Computed values

According to the study of doping limits (r2SCAN, against HSE06's band edges), Al2CS [Pna2_1, no. 33] has a p-type doping limit above the VBM of 1.12 eV and an n-type doping limit below the CBM of 0.35 eV.

At the the study of doping limits (r2SCAN+rVV10, against HSE06's band edges) level, Hg3CdTe2S2 [C2, no. 5] shows a p-type doping limit above the VBM of -0.06 eV and an n-type doping limit below the CBM of -0.51 eV.

At the the study of doping limits (r2SCAN, against HSE06's band edges) level, InGeF7 [P2_1, no. 4] shows a p-type doping limit above the VBM of 0.88 eV.

At the the study of doping limits (r2SCAN+rVV10, against HSE06's band edges) level, Cu3In2Ga3P2S6 [I-43m, no. 217] shows a p-type doping limit above the VBM of 0.28 eV and an n-type doping limit below the CBM of 0.38 eV.